With r2SCAN with independent particles and HSE06's gap, we obtain for InS (P3m1) a spread of the onset of absorption between polarisations of 0.07 eV, an electronic permittivity by independent particles of 6.82, a limiting solar efficiency of a film 500 nm thick of 6.9 % and an absorption coefficient at 589 nm of 0.00 per μm.